compound & symmetry & theory & mean separation ⟨d⟩ between sulfur and its 6 closest neighbors [Å] & mean separation ⟨d⟩ between selenium and its 6 closest neighbors [Å] \\
\hline
monoclinic Zr3Se2SH3Cl3 & Cm & r2SCAN+D3(BJ) & 2.598 & 2.706 \\